DFT results

Crystal & Symmetry & System & Theory & Remark & Result \\
\hline
monoclinic Au2 Cu1 In1 O6 & No. 15 & electron carriers & HSE06+SOC & - & peak thermoelectric power factor per relaxation time at 300 K 14 ×10¹⁰ W/(m K² s); peak thermoelectric power factor per relaxation time at 600 K 22 ×10¹⁰ W/(m K² s); peak thermoelectric power factor per relaxation time at 900 K 24 ×10¹⁰ W/(m K² s) \\
orthorhombic Cu1 S2 Y1 & No. 62 & p-type conduction & r2SCAN+SOC & - & peak thermoelectric power factor per relaxation time at 300 K 11 ×10¹⁰ W/(m K² s); peak thermoelectric power factor per relaxation time at 600 K 26 ×10¹⁰ W/(m K² s); peak thermoelectric power factor per relaxation time at 900 K 37 ×10¹⁰ W/(m K² s) \\
orthorhombic Ge4 S1 Se3 & No. 31 & electron carriers & r2SCAN+SOC & The undoped crystal's own electrons and holes change the coefficient by 10 μV/K or more up to 10¹⁸ per cm³ at 900 K, and the second set's often at heavier doping and lower temperature too. Those values hang on the gap, and on giving electrons and holes the same relaxation time. r2SCAN usually makes a gap too narrow. HSE06 gives these bands a gap of 1.11 eV & highest power factor normalised by the relaxation time at 300 K with a Seebeck coefficient of magnitude no less than 100 microvolts per K 17 ×10¹⁰ W/(m K² s) \\
CaAl2O(BO3)2 & R-3c & electrons & HSE06+SOC & - & peak thermoelectric power factor per relaxation time at 300 K 3.1 ×10¹⁰ W/(m K² s); peak thermoelectric power factor per relaxation time at 600 K 8.1 ×10¹⁰ W/(m K² s); peak thermoelectric power factor per relaxation time at 900 K 14 ×10¹⁰ W/(m K² s) \\